{"compound": "Re2MnB2", "space_group": "P-3m1", "method": "DFT-r2SCAN", "magnetic moment [μB/formula unit]": 0.00}
{"compound": "copper(II) tungstate", "space_group": "P21/c", "method": "DFT-r2SCAN", "remark": "not the ground state", "magnetic moment [μB/formula unit]": 1.00}